Calculated properties

Sc7Pd2TeSe (Imm2) by r2SCAN meta-GGA → nearest-neighbour bond length d(Sc–Pd) 2.66 angstrom, nearest-neighbour bond length d(Sc–Se) 2.83 angstrom, nearest-neighbour bond length d(Sc–Te) 2.90 angstrom
Cs₂LaGdO₄ (#164) by r2SCAN meta-GGA → effective mass of conduction electrons within the a–b plane 0.48 mₑ, electron effective mass along the c axis 0.97 mₑ
Cd3Mg2Se5 (R3m) by PET-OMat-S+D3(BJ) (machine-learned potential) → volume 27.6 A^3/atom
Ag₄P₂S₇ (#15) by r2SCAN meta-GGA → convex hull distance ΔE_hull 0.0 meV per atom, cohesive energy (E_coh) 3.25 eV atom⁻¹, density 4.28 g/cm3 [measured: density = 4.36 g/cm³ (monoclinic, X-ray density, X-ray diffraction)]
Dy₂MgSi₂ (#127) by r2SCAN meta-GGA (remark: metallic, and in good metals electrons carry most of the heat) → electronic thermal conductivity κ_e at 300 K estimated using the Wiedemann-Franz law 20 W/(m·K), Pugh ratio (K/G) 1.27, longitudinal wave velocity 5.22 km/s, transverse sound velocity 3.23 km/s, mean acoustic wave velocity 3.56 km/s, Θ_D 381 K, glass limit of κ_lat 0.84 W/(m·K)
CaFe4Al8 (I4/mmm) by r2SCAN meta-GGA → rigidity modulus 81.0 GPa, modulus of elasticity 193 GPa, Poisson's ratio ν 0.19, density 4.13 g/cm3, bulk modulus B 103 GPa, elastic anisotropy (universal index) 0.38
Ga₃AlN₃As (#156) by GGA-PBEsol (remark: without LO-TO splitting) → ω_max(Γ) 621 cm-1
Ba₂La₄CuPtO₁₀ (#65) by r2SCAN meta-GGA → magnetic moment on the copper atom 0.61 μB
ordered FeS₀.₅Se₀.₅ (#99), substitutional Br on the S site, 1 of 8 replaced by r²SCAN+rVV10 → lattice constant a 3.824 angstrom, lattice parameter c 5.542 angstrom
Mn₂SiO₃(OH)₂·H₂O (#29) by r²SCAN+U+rVV10 → formation energy from the elements -1.87 eV atom⁻¹
Ca₂Zn₁₅In₂ (#166) by r2SCAN meta-GGA → color coordinate L* 88, CIELAB a* 0.00, CIELAB b* -1, C*_ab 1
Zr₃AlCN (#164) by r2SCAN meta-GGA (remark: metallic, and in good metals electrons carry most of the heat) → electronic thermal conductivity κ_e at 300 K estimated using the Wiedemann-Franz law 12 W/(m·K), Pugh ratio (K/G) 1.43, longitudinal wave velocity 7.30 km/s, transverse sound velocity 4.39 km/s, mean acoustic wave velocity 4.86 km/s, Θ_D 580 K, glass limit of κ_lat 1.4 W/(m·K)